DFT results

Task: estimate the r²SCAN result for L12 MgAg₃ in Pm3̄m, No. 221.
Answer: strongest Raman line efficiency 0 ×10⁻⁹ per cm per sr and total Raman efficiency 0 ×10⁻⁹ per cm per sr

Task: estimate the r2SCAN+rVV10 result for HoBi in Fm-3m.
Answer: strongest Raman line efficiency 0 ×10⁻⁹ per cm per sr and total Raman efficiency 0 ×10⁻⁹ per cm per sr